At the r²SCAN level, NaNdTi₂O₆ in Pmn2₁ shows a volume of the conventional unit cell (Z = 2) of 227.2 Å³. According to r²SCAN, Mn₅Rh₆Si in Immm has a unit cell volume (24 atoms) of 329.3 Å³ and a volume per atom of 13.72 Å³. According to PET-MAD-S 1.6 (machine-learned potential), Nb₅MoSi₂ in P-4m2 has a cell volume V (Z = 1) of 130.1 Å³ and a volume per atom of 16.26 Å³. At the r2SCAN+rVV10 level, MgZn₄Te₅ in P3m1 shows a cell volume V of 582.6 Å³ and a number of formula units Z of 2. According to r²SCAN, NaReSiO6 in P312 has a unit-cell volume (Z = 1) of 105.4 Å³. According to r²SCAN, CoAlO₂ in R-3m has a unit cell volume (hexagonal axes, 12 atoms) of 118.8 Å³. According to GGA-PBE, Pb₂TiSnO₆ in Pmm2 has a cell volume (10 atoms) of 137.4 Å³. At the r2SCAN+rVV10 level, HfSiF₈ in P-42₁m shows a volume of the conventional unit cell of 395.2 Å³ and a number of formula units Z of 2. At the LDA level, TePBr in P3m1 shows a volume of the unit cell of 74.62 Å³ and a number of formula units Z of 1. At the GGA-PBE level, InSb in Immm shows a volume of the conventional unit cell of 112.8 Å³ and a number of atoms in the cell of 4. According to r2SCAN+rVV10, BaPd2P4 in I4/mmm has a volume of the conventional unit cell (Z = 2) of 276.2 Å³ and a volume per atom of 19.73 Å³. At the PET-MAD-S 1.6 (machine-learned potential) level, TiW2N3 in R32 shows a conventional cell volume (hexagonal axes) of 358.4 Å³ and a number of formula units Z of 6. According to GGA-PBEsol, Mg3BN3 in P63/mmc has a unit cell volume (14 atoms) of 173.6 Å³. According to r²SCAN, ordered Zr₀.₅Ti₀.₅O₂ in P2 has a unit-cell volume (24 atoms) of 271.0 Å³. According to r²SCAN, Ba₂Ta₅Nb₉WO₃₂ in P1 has a unit cell volume of 626.2 Å³, a number of atoms in the cell of 49 and a volume per atom of 12.78 Å³. According to rSCAN, Hf₄SiC₂S in P-6m2 has a cell volume of 121.5 Å³, a number of atoms in the cell of 8 and a volume per atom of 15.18 Å³. At the r2SCAN+rVV10 level, ScB in P6₃/mmc shows a unit cell volume (8 atoms) of 109.8 Å³ and a volume per atom of 13.72 Å³. According to r2SCAN+rVV10, orthorhombic antiperovskite Sr₃SiO has a volume of the conventional unit cell of 506.8 Å³ and a number of atoms in the cell of 20. At the SevenNet-l3i5+D3(BJ) (machine-learned potential) level, LaLuO₃ in P3m1 shows a unit cell volume (Z = 1) of 71.93 Å³. At the r²SCAN level, YBiO₄ in I4₁/amd shows a volume of the unit cell (Z = 4) of 374.1 Å³. At the PET-OMAD-S (machine-learned potential) level, alpha-GaF₃ shows a unit cell volume (hexagonal axes) of 284.2 Å³ and a number of formula units Z of 6. According to GGA-PBE, Pt has a cell volume (4 atoms) of 62.50 Å³. At the r²SCAN level, CaAuIn in Pnma shows a volume of the unit cell of 286.8 Å³ and a number of atoms in the cell of 12. According to GGA-PBEsol, Ba₃SiS₅ in P-43m has a unit cell volume (9 atoms) of 275.6 Å³ and a volume per atom of 30.62 Å³.